Computed values

According to r²SCAN+rVV10, PbSnS2 (Pmc21) has a unit cell volume (8 atoms) of 201.7 Å³.

According to optB86b-vdW, K2CaH2I2 (I4/mmm) has a unit cell volume of 394.8 Å³ and a number of formula units Z of 2.

At the GGA-PBEsol level, Sn2Si2CGe3 (Amm2) shows a unit cell volume (Z = 2) of 340.9 Å³ and a volume per atom of 21.31 Å³.

According to r²SCAN, Pb2VTcO6 (P4/mbm) has a unit cell volume (20 atoms) of 243.8 Å³ and a volume per atom of 12.19 Å³.

According to r²SCAN+rVV10, Na2Pb3S4 (C2/m) has a unit cell volume of 488.5 Å³ and a number of formula units Z of 2.

At the r²SCAN+rVV10 level, In4Ga4S3Se5 (Pm) shows a unit cell volume of 415.2 Å³ and a number of formula units Z of 1.

At the r²SCAN level, Ni2AgAl3 (Cmmm) shows a unit cell volume of 157.6 Å³ and a number of atoms in the cell of 12.

According to r²SCAN+D4, La2Cu2Ga (P4/mbm) has a unit cell volume of 226.5 Å³ and a number of atoms in the cell of 10.